According to MACE-MPA-0 (machine-learned potential), SnSiSe4 in P2 has a unit cell volume (18 atoms) of 536.6 Å³.

At the SevenNet-l3i5 (machine-learned potential) level, Y2CoPt3Si4 in P-4m2 shows a unit cell volume (10 atoms) of 167.6 Å³.

According to PET-OMAD-S (machine-learned potential), YScTe4 in C2/m has a unit cell volume (Z = 4) of 663.4 Å³.

At the r2SCAN meta-GGA level, LiNaO2 in P4/mmm shows a unit cell volume of 43.12 Å³, a number of formula units Z of 1 and a volume per atom of 10.78 Å³.

At the PBE+D3(BJ) level, InGaSSe in P3m1 shows a unit cell volume of 202.6 Å³ and a number of formula units Z of 2.

At the HSE06+D3 level, LaTiO2N (LTON) in P212121 shows a unit cell volume (20 atoms) of 237.2 Å³.

At the DFT (PBEsol) level, LaCoSiP in P4/nmm shows a unit cell volume (8 atoms) of 145.7 Å³.

According to r2SCAN meta-GGA, Li2PdPtH2 in P4/mmm has a unit cell volume of 59.04 Å³, a number of atoms in the cell of 6 and a volume per atom of 9.840 Å³.

At the r2SCAN meta-GGA level, GeSi6C in Amm2 shows a unit cell volume (16 atoms) of 282.9 Å³ and a volume per atom of 17.68 Å³.

At the r2SCAN meta-GGA level, Zr5Cd2B8 in P-3m1 shows a unit cell volume of 189.5 Å³, a number of atoms in the cell of 15 and a volume per atom of 12.63 Å³.

At the DFT (PBEsol) level, rhombohedral Bi in R-3m shows a unit cell volume (hexagonal axes) of 206.5 Å³ and a number of atoms in the cell of 6.

At the rVV10 level, MoBr4 (molybdenum(IV) bromide) in C2/m shows a unit cell volume (Z = 4) of 551.5 Å³ and a volume per atom of 27.58 Å³.

At the HSE06 hybrid DFT level, Ac4Cu4O4SeS3 in I4mm shows a unit cell volume of 593.8 Å³ and a number of atoms in the cell of 32.

At the r2SCAN meta-GGA level, A15 Cr3Ge shows a unit cell volume (8 atoms) of 93.97 Å³.

According to r2SCAN meta-GGA, Lu4Ir7Ge6 in Im-3m has a unit cell volume (34 atoms) of 566.1 Å³.

At the r2SCAN meta-GGA level, MoRe3B4 in P3m1 shows a unit cell volume (8 atoms) of 85.04 Å³.

At the r2SCAN meta-GGA level, SnGe in P63mc shows a unit cell volume of 114.9 Å³ and a number of formula units Z of 2.

According to vdW-DF3-opt2, CsLi2RhCl6 in R-3 has a unit cell volume (hexagonal axes, Z = 3) of 797.3 Å³.

At the EAM (force field) level, CoFe2Cu2 in P2/m shows a unit cell volume (10 atoms) of 117.6 Å³ and a volume per atom of 11.76 Å³.

At the MS0 level, CsRbCa2As2 in P4mm shows a unit cell volume of 221.1 Å³ and a number of formula units Z of 1.

According to DFT (PBEsol), Co2GaGe2 in P-3m1 has a unit cell volume (Z = 1) of 66.80 Å³ and a volume per atom of 13.36 Å³.

According to MACE-MPA-0 (machine-learned potential), Y3Sc2AlIn2N8 in P2/m has a unit cell volume (Z = 1) of 203.4 Å³.

According to r2SCAN meta-GGA, ordered GeHf0.5Zr0.5O3 in Pm has a unit cell volume of 141.4 Å³ and a number of atoms in the cell of 10.

According to DFT (PBEsol), TiSn3S6Se2 in R-3m has a unit cell volume (hexagonal axes, 36 atoms) of 833.6 Å³ and a volume per atom of 23.15 Å³.

According to r2SCAN meta-GGA, CdIn5Zn2 in I4/mmm has a unit cell volume (Z = 2) of 364.4 Å³ and a volume per atom of 22.78 Å³.

At the vdW-DF level, CaGa4 in I4/mmm shows a unit cell volume of 224.5 Å³ and a number of atoms in the cell of 10.

According to HSE06 hybrid DFT, InAl2As2Sb in Cm has a unit cell volume (Z = 2) of 319.7 Å³.

According to PET-OMAD-S (machine-learned potential), Ti6PdSn in P3 has a unit cell volume (Z = 3) of 393.8 Å³ and a volume per atom of 16.41 Å³.

At the r2SCAN meta-GGA level, Cu3BSe4 in I-42m shows a unit cell volume of 296.6 Å³, a number of formula units Z of 2 and a volume per atom of 18.54 Å³.

According to DFT (PBEsol), ordered InGa3As0.5P0.5Bi3 in Imm2 has a unit cell volume of 970.1 Å³, a number of atoms in the cell of 32 and a volume per atom of 30.32 Å³.

According to PET-OMat-S (machine-learned potential), Ta2RuCo3 in R-3m has a unit cell volume (hexagonal axes) of 241.0 Å³ and a number of atoms in the cell of 18.

At the r2SCAN+rVV10 level, FeSe (ferrous selenide) in Pnma shows a unit cell volume (8 atoms) of 134.1 Å³.